DFT results

Formula; Space group; Functional; Result
Li2VS2; P-4m2; DFT-PBE; volume of the unit cell (Z = 1) 92.75 Å³
TaVCo4; F-43m; DFT-PBEsol; "cell volume V (Z = 4) 278.5 Å³; volume per atom 11.61 Å³"
D022 titanium trialuminide; -; DFT-PBEsol; "cell volume V (8 atoms) 124.5 Å³; volume per atom 15.56 Å³"
Ir4AgGa3; P4/mmm; PET-MAD-S 1.6 (machine-learned potential); volume of the unit cell (Z = 1) 114.1 Å³